YMnSi (Pnma); r²SCAN; net moment per formula unit 0.00 μB
L12-ordered Mn3Ir; r2SCANh; total spin moment 4.05 μB/formula unit